We ran PET-OMAD-S (machine-learned potential) on hexagonal La2O2S in P-3m1 and found that its entropy at 298.15 K is 145.65 J/(mol K).

We ran PET-OMAD-S (machine-learned potential) on PbFCl-type SrFCl and found that its entropy at 298.15 K is 96.57 J/(mol K).

We ran PBEsol on Ga₂PN in P4̄m2 and found that its entropy at 298.15 K is 90.00 J/(mol K).

As measured, TaN (hexagonal) has a standard entropy of 10.2 cal/(mol K) (298 K). When TaN in P6₃/mmc is calculated with PBEsol, the entropy at 298.15 K is 37.38 J/(mol K).

We ran PBEsol on LuAu₂ in I4/mmm and found that its entropy at 298.15 K is 139.83 J/(mol K).

When B3As2Sb in I-4m2 is calculated with PBEsol, the entropy at 298.15 K is 105.78 J/(mol K).

When ZnSe (cubic, F-43m) is measured, the standard entropy is 71.1 J/(mol K) (298 K). When wurtzite ZnSe in P6₃mc is calculated with PBEsol, the entropy at 298.15 K is 72.80 J/(mol K).

When Ag (fcc, Fm-3m) is measured, the standard entropy is 10.2 cal/(mol K). We ran PET-OMAD-S (machine-learned potential) on hcp Ag in P6₃/mmc (relaxed from hcp) and found that its entropy at 298.15 K is 41.67 J/(mol K).

We ran PBEsol on InAl₂N₃ in P3m1 and found that its entropy at 298.15 K is 88.44 J/(mol K).

We ran PBEsol on GaBNP in P3m1 and found that its entropy at 298.15 K is 55.72 J/(mol K).

When YScIn₂N₄ in R3̄m is calculated with PET-OMAD-S (machine-learned potential), the entropy at 298.15 K is 173.28 J/(mol K).

We ran PBEsol on Rb2PtC2 in P-3m1 and found that its entropy at 298.15 K is 187.10 J/(mol K).

We ran PET-OMAD-S (machine-learned potential) on Ga₄As₃Sb in P3m1 and found that its entropy at 298.15 K is 284.40 J/(mol K).

We ran PBEsol on Ir3Ni in P-6m2 and found that its entropy at 298.15 K is 141.12 J/(mol K).

When RbScS₂ in R3̄m is calculated with PET-OMAD-S (machine-learned potential), the entropy at 298.15 K is 127.72 J/(mol K).

When TaAs2 in I4/mmm is calculated with PBEsol, the entropy at 298.15 K is 105.15 J/(mol K).

We ran PET-OMAD-S (machine-learned potential) on RuAl in P6₃/mmc and found that its entropy at 298.15 K is 56.66 J/(mol K).

When Hf₂Si in I4/mcm is calculated with PET-OMAD-S (machine-learned potential), the entropy at 298.15 K is 100.83 J/(mol K).

When In₃P₂As in P3m1 is calculated with PET-OMAD-S (machine-learned potential), the entropy at 298.15 K is 207.48 J/(mol K).

We ran PBEsol on Al2PSb in P3m1 and found that its entropy at 298.15 K is 111.80 J/(mol K).

When MgZnTe₂ in P3m1 is calculated with PBEsol, the entropy at 298.15 K is 162.12 J/(mol K).

We ran PET-OMAD-S (machine-learned potential) on In₂AlAs₃ in P3m1 and found that its entropy at 298.15 K is 215.58 J/(mol K).

When D022 VNi₃ in I4/mmm is calculated with PBEsol, the entropy at 298.15 K is 106.80 J/(mol K).

We ran PBEsol on HgBeS₂ in R3m and found that its entropy at 298.15 K is 119.48 J/(mol K).